{"compound": "scandium niobate (ScNbO4)", "space_group": "Pnc2, No. 30", "method": "r²SCAN", "maximum phonon wavenumber [cm^-1]": 844, "phonon band center [cm^-1]": 380, "first-moment Debye temperature [K]": 729, "largest phonon band gap [cm^-1]": 0, "zero-point energy correction [meV atom⁻¹]": 70.7, "specific heat at constant volume at 298 K [J g⁻¹ K⁻¹]": 0.554}
{"compound": "NaInSe2", "space_group": "R-3m", "method": "r²SCAN", "maximum phonon wavenumber [cm^-1]": 224, "highest LO phonon frequency at Γ [cm^-1]": 224, "phonon band center [cm^-1]": 126, "first-moment Debye temperature [K]": 242, "largest phonon band gap [cm^-1]": 0, "zero-point energy correction [meV atom⁻¹]": 23.5}
{"compound": "Fe3 O10 P2", "space_group": "P2_1/c, No. 14", "method": "r2SCAN+U", "maximum phonon wavenumber [cm^-1]": 1229, "highest LO phonon frequency at Γ [cm^-1]": 1221, "phonon band center [cm^-1]": 460, "first-moment Debye temperature [K]": 883, "largest phonon band gap [cm^-1]": 191, "zero-point energy correction [meV atom⁻¹]": 85.6}
{"compound": "Mo1 O6 Te1 Zn1", "space_group": "P2_12_12, No. 18", "method": "r2SCAN+rVV10", "maximum phonon wavenumber [cm^-1]": 982, "highest LO phonon frequency at Γ [cm^-1]": 982, "phonon band center [cm^-1]": 358, "first-moment Debye temperature [K]": 686, "largest phonon band gap [cm^-1]": 102, "zero-point energy correction [meV atom⁻¹]": 66.5}
{"compound": "L10 PdZn", "space_group": "P4/mmm, No. 123", "method": "r²SCAN", "maximum phonon wavenumber [cm^-1]": 228, "phonon band center [cm^-1]": 146, "first-moment Debye temperature [K]": 280, "largest phonon band gap [cm^-1]": 0, "zero-point energy correction [meV atom⁻¹]": 27.1, "specific heat at constant volume at 298 K [J g⁻¹ K⁻¹]": 0.278}
{"compound": "zinc indium gallium telluride ZnInGaTe4", "space_group": "I-4, No. 82", "method": "r2SCAN+rVV10", "maximum phonon wavenumber [cm^-1]": 222, "highest LO phonon frequency at Γ [cm^-1]": 222, "phonon band center [cm^-1]": 120, "first-moment Debye temperature [K]": 230, "largest phonon band gap [cm^-1]": 18, "zero-point energy correction [meV atom⁻¹]": 22.3}
{"compound": "Mn3Sn2 intermetallic", "space_group": "Pnma, No. 62", "method": "r²SCAN", "maximum phonon wavenumber [cm^-1]": 253, "phonon band center [cm^-1]": 148, "first-moment Debye temperature [K]": 284, "largest phonon band gap [cm^-1]": 0, "zero-point energy correction [meV atom⁻¹]": 27.6, "specific heat at constant volume at 298 K [J g⁻¹ K⁻¹]": 0.295}
{"compound": "Mg2Mn3O8", "space_group": "C2/m", "method": "r2SCAN+U", "maximum phonon wavenumber [cm^-1]": 746, "highest LO phonon frequency at Γ [cm^-1]": 734, "phonon band center [cm^-1]": 426, "first-moment Debye temperature [K]": 817, "largest phonon band gap [cm^-1]": 0, "zero-point energy correction [meV atom⁻¹]": 79.2}